Calculated properties

Calculations on tetragonal Heusler Rh2FeSn with PBE yield an enthalpy of formation of -0.3 eV per atom.

With optB86b-vdW, we obtain for Al3PS3 (Pm, monoclinic) an enthalpy of formation of -1.0 eV per atom.

Calculations on TlYb2AsTe4 (Cmm2, orthorhombic) with r2SCAN yield an enthalpy of formation of -1.0 eV per atom.

With r2SCAN, we obtain for L21 Pd2TiIn an enthalpy of formation of -0.6 eV per atom.

With PBE, we obtain for La2Al (I4/mcm, tetragonal) an enthalpy of formation of -0.2 eV per atom.

With BLYP, we obtain for CuAg3Br4 (Pm-3m, cubic) (remark: doubtful: it includes the strain energy of another functional's geometry) an enthalpy of formation of -0.3 eV per atom.

With r²SCAN+rVV10, we obtain for Tl3SCl (Pnma, orthorhombic) an enthalpy of formation of -0.6 eV per atom.

Calculations on Fr2Cu3O4 (R-3m, rhombohedral) with r2SCAN yield an enthalpy of formation of -1.0 eV per atom.